Simulation summary

r2SCAN+rVV10 predicts that Hf₂Pb (I4/mmm, #139) has a magnetic moment per formula unit of 0.00 μB.
HISS gives Fe₃Co₂Ni (P4mm, #99) (remark: another spin order may be lower) a magnetic moment of 13.23 μB per formula unit.
PBEsol predicts that Mo₂Sn₂PtS₁₀ (P-3m1, #164) has a magnetic moment of 0.00 μB/formula unit.
r2SCAN predicts that Ba₄Mg₃NiF₁₆ (Cm, #8) (remark: another spin order may be lower) has a net magnetic moment of 1.99 μB per formula unit.
r2SCAN predicts that K₃Mg₄Se₄Br₃ (Pmc2₁, #26) has a net magnetic moment of 0.00 μB per formula unit.
r2SCAN+U predicts that Sr5Ca3MnFe7O24 (Cm) has a total magnetic moment per formula unit of 31.00 μB.
PBE gives MgCu₂Ga (Fm-3m, #225) a net moment per formula unit of 0.00 μB.
r2SCAN predicts that Mn₃NiZnGa (Immm, #71) has a magnetic moment per formula unit of 12.10 μB.
r2SCAN+rVV10 predicts that Zr₂Pb₂AsS₂ (P-3m1, #164) has a net magnetic moment of 0.00 μB per formula unit.
r2SCAN predicts that Ti₂Pd₂In (P4/mbm, #127) (remark: the magnetic order is undecided) has a magnetic moment of 0.00 μB/formula unit.
r2SCAN predicts that LaCdAl (C2/m) has a total moment μ_tot of 0.00 μB per formula unit.
r2SCAN predicts that Mg12GeAs3N4 (Im-3m) has a magnetic moment of 0.00 μB per formula unit.
r2SCAN predicts that YSiI (P-3m1) has a total spin moment of 0.00 μB/formula unit.
HSEsol predicts that CuHg₂BSe₄ (I-4, #82) has a total magnetic moment per formula unit of 0.00 μB.
PBEsol gives Ir2Sn3 (P63/mmc) a magnetic moment of 0.00 μB per formula unit.
r2SCAN gives SnCF8 (Pc) a net moment of 0.00 μB/formula unit.
r2SCAN+rVV10 gives Ti₃Au₂C₂ (R-3m, #166) a total magnetization per formula unit of 0.00 μ_B.
r2SCAN gives CaBe₂Si₂ (I4/mmm, #139) a total magnetic moment of 0.00 μB/formula unit.
r2SCAN predicts that MnFeRuGa (Cm) has a net moment per formula unit of 0.00 μB.
r2SCAN predicts that CaAg₂Au (I4/mmm, #139) has a magnetic moment of 0.00 μB per formula unit.
r2SCAN gives L12 ZrAl₃ a net magnetic moment of 0.00 μB/formula unit.
r2SCAN gives NaAuS₂ (P-42₁m, #113) a net magnetic moment of 0.00 μB/formula unit.
r2SCAN gives LaGe (Cmcm) a magnetic moment of 0.00 μB/formula unit.
r2SCAN+U+rVV10 predicts that CoB2O3F(NO3) (R3) (remark: the magnetic order is undecided) has a total magnetic moment per formula unit of 3.00 μB.